Simulation summary

## Ge7Si in P-43m, (100) surface
r2SCAN results
VBM depth below vacuum: 4.98 eV

## AlAcO₃(2 1 1) surface in Pm3̄m, cubic
r2SCAN results
VBM depth below vacuum: 6.16 eV

## GeF₃(1 0 0) surface in Fm3̄m, cubic, outermost layer F, subsurface Ge₂F₄, from the bulk band edges
r2SCAN results
VBM depth below vacuum: 8.60 eV

## elpasolite LuLiCs₂Cl₆(1 0 0) surface, outermost layer a half-occupied layer of Cs₂Cl₂, subsurface LiLuCl₄, from the bulk band edges
HSE06 results
VBM depth below vacuum: 7.01 eV

## Zn₄CdS₂Te₃(112̄0) surface in R3m, rhombohedral, slab thickness = 8.3 Å
MS1 results
VBM depth below vacuum: 5.57 eV

## Ba2MgMoO6 in Fm-3m, (110) surface
r2SCAN+rVV10 results
VBM depth below vacuum: 5.64 eV

## delta-tungsten trioxide(1 0 0) surface, outermost layer a half-occupied layer of O, subsurface O and W, from the bulk band edges
r2SCAN results
VBM depth below vacuum: 8.15 eV

## AlInCu₂O₄(101̄0) surface in P3̄m1, trigonal
r2SCAN results
VBM depth below vacuum: 4.85 eV

## SnCd₄S₄Se(112̄0) surface in R3m, rhombohedral, slab thickness = 7.8 Å
r2SCAN results
VBM depth below vacuum: 5.06 eV

## Au₂BaSiSe₄(0 0 1) surface in I222, orthorhombic, outermost layer Au, subsurface 2 Se, from the bulk band edges
HSE06 results
VBM depth below vacuum: 5.07 eV

## CdCa₂Sb₂(1 1 0) surface in Pnma, orthorhombic, slab thickness = 7.7 Å
r2SCAN results
VBM depth below vacuum: 4.03 eV

## MoTe₂O₇(0 0 1) surface in P2₁/c, monoclinic, outermost layer O, subsurface MoO₂, from the bulk band edges
HSE06 results
VBM depth below vacuum: 8.54 eV

## SnMnAgS₄(0 1 1) surface in Imma, orthorhombic, outermost layer Sn, subsurface Ag, from the bulk band edges
HSE06 results
VBM depth below vacuum: 5.17 eV